Computed values

compound & symmetry & theory & result \\
\hline
YRu2P2 & I4/mmm & hybrid DFT (HSE06) & unit cell volume (Z = 2) 153.2 Å³; volume per atom 15.32 Å³ \\
TiGeO4 & Cmmm & PET-OMat-S (machine-learned potential) & cell volume 123.2 Å³; number of formula units Z 2; volume per atom 10.26 Å³ \\